compound	symmetry	system	method	remark	mean transverse strain [%]
MnFeNi2	Pmmm	uniaxial strain ε = +1.5% along [001]	PBEsol	not the ground state	-0.272
chalcopyrite magnesium silicon diphosphide	-	uniaxial strain ε = -0.75% along [001]	r2SCAN	-	0.273
MgZnTe2	P-4m2	uniaxial strain ε = -2.4% along [001]	r2SCAN	-	0.913
barium fluorotitanate (BaTiF6)	R-3m	uniaxial strain ε = +1.2% along [11-20]	r2SCAN	-	-0.301
TiSiC2	R3m	uniaxial strain ε = -0.5% along [0001]	r2SCAN	-	0.106